r²SCAN+D4 predicts that SiS2 (space group P21/c) has a total spin moment per formula unit of 0.00 μB. r²SCAN predicts that MgPt4Ni4 (space group I4/mmm) (remark: another spin order may be lower) has a total spin moment per formula unit of 3.97 μB. r²SCAN gives Ta2Be17 (space group R-3m) a total spin moment per formula unit of 0.00 μB. r²SCAN+rVV10 gives Na7Al3O8 (space group P-1) a total spin moment per formula unit of 0.00 μB. r²SCAN+U predicts that Ba8FeNb6O24 (space group C2/m) has a total spin moment per formula unit of 0.00 μB. r²SCAN predicts that Ti4SiN3 (space group P-3m1) has a total spin moment per formula unit of 0.00 μB. vdW-DF-cx predicts that GeTe (space group R-3m) has a total spin moment per formula unit of 0.00 μB. GGA-PBEsol predicts that paramelaconite (Cu4O3) (remark: other calculations of this phase find no net moment) has a total spin moment per formula unit of 0.89 μB. r²SCAN gives Ni3As2O8 (space group P-1) (remark: doubtful: two programs disagree under PBEsol; other calculations of this phase find no net moment) a total spin moment per formula unit of 4.00 μB. HSE06+D3 gives B3AsP2 (space group Imm2) a total spin moment per formula unit of 0.00 μB. GGA-PBE predicts that Nb2VCo9 (space group P63mc) (remark: another spin order may be lower) has a total spin moment per formula unit of 6.18 μB. r²SCAN gives BaGeO2 (space group R-3m) a total spin moment per formula unit of 0.00 μB. r²SCAN predicts that Sr2NiO4 (space group Fd-3m) has a total spin moment per formula unit of 4.00 μB. PBE+U predicts that NiWO3F2 (space group Cmcm) has a total spin moment per formula unit of 0.00 μB. RPBE gives CsCl-type CoSi (space group Pm-3m) a total spin moment per formula unit of 0.60 μB. r²SCAN gives KPbTiTaO6 (space group R3m) a total spin moment per formula unit of 0.00 μB. r²SCAN gives Li2Ba3Au4 (space group I4/mmm) a total spin moment per formula unit of 0.00 μB. r²SCAN gives Ta4Nb5W2 (space group P-1) a total spin moment per formula unit of 0.00 μB. SCAN gives Zr5Ge3 (space group P63/mcm) a total spin moment per formula unit of 0.00 μB. HSE06+D3 predicts that BaMgHgSb2 (space group Pnma) has a total spin moment per formula unit of 0.00 μB. r²SCAN predicts that SmPdSn (space group Pnma) (remark: 4f moments left out) has a total spin moment per formula unit of 0.00 μB. GGA-PBE predicts that Y2CuIn (space group Fm-3m) has a total spin moment per formula unit of 0.00 μB. HSE06 gives Na2AuP (space group Cmcm) a total spin moment per formula unit of 0.00 μB. r²SCAN gives langbeinite K2Mg2(SO4)3 a total spin moment per formula unit of 0.00 μB. GGA-PBE gives CuCr2S4 (space group C2/m) a total spin moment per formula unit of 0.00 μB. GGA-PBEsol gives Ni4TiSiO8 (space group F-43m) (remark: another spin order may be lower) a total spin moment per formula unit of 8.00 μB. GGA-PBEsol predicts that YV6S8 (space group R-3) (remark: the magnetic order is undecided) has a total spin moment per formula unit of 0.98 μB. HSE06+D3 predicts that WTeSe (space group P-3m1) has a total spin moment per formula unit of 0.00 μB. r²SCAN gives Nb3N (space group P21/m) a total spin moment per formula unit of 0.00 μB. r²SCAN predicts that ThMn2Ge2 (space group I4/mmm) has a total spin moment per formula unit of 0.00 μB. r²SCAN predicts that Cs2RbFeF6 (space group Fm-3m) (remark: other calculations of this phase find no net moment) has a total spin moment per formula unit of 5.0 μB. r²SCAN gives YCoC2 (space group Amm2) a total spin moment per formula unit of 0.00 μB.